First-principles data

Cs3Rb2AuBiSb [R3m] was studied in PET-OMAD-S (machine-learned potential), where its unit cell volume (hexagonal axes) equals 1013 Å³, its number of atoms in the cell equals 24 and its volume per atom equals 42.21 Å³. triclinic Ba₂SSr₄Te₅ [P1̄, #2] was studied in DFT (r2SCAN), where its unit cell volume (Z = 1) equals 457.0 Å³. Within r²SCAN+U, NaLi2VO4 [I-42m] is found to have a cell volume V of 180.3 Å³ and a number of formula units Z of 2. tetragonal CuNa₂PS₄ [I4̄, #82] was studied in SCAN+rVV10, where its cell volume equals 324.0 Å³ and its number of atoms in the cell equals 16. Within PBE+U, Mn2NiWO6 [R3] is found to have a unit cell volume (hexagonal axes, Z = 3) of 344.1 Å³. Within DFT (PBEsol), orthorhombic Li₂Rb₂Te₄Zr [C222, #21] is found to have a unit cell volume of 622.6 Å³, a number of atoms in the cell of 18 and a volume per atom of 34.59 Å³. rhombohedral Hf₂In₂N [R3̄m, #166] was studied in TM, where its unit cell volume (hexagonal axes, Z = 3) equals 274.0 Å³. Within PET-OMat-S (machine-learned potential), tetragonal BiCo₆InN₂ [P4/mmm, #123] is found to have a volume of the unit cell of 119.4 Å³, a number of formula units Z of 1 and a volume per atom of 11.94 Å³. Within DFT (PBEsol), Cs2AgScCl6 [Fm-3m] is found to have a unit cell volume of 1100 Å³, a number of atoms in the cell of 40 and a volume per atom of 27.49 Å³. Within PET-OMAD-S (machine-learned potential), orthorhombic PdSi₂Ti [Pmc2₁, #26] is found to have a unit cell volume of 115.7 Å³ and a number of formula units Z of 2. trigonal Ce₂N₂Se [P3̄m1, #164] was studied in hybrid DFT (HSE06), where its unit cell volume equals 91.10 Å³ and its number of atoms in the cell equals 5. IrPdSi2 [Pmn21] was studied in PET-OMat-S (machine-learned potential), where its conventional cell volume equals 118.1 Å³, its number of atoms in the cell equals 8 and its volume per atom equals 14.77 Å³.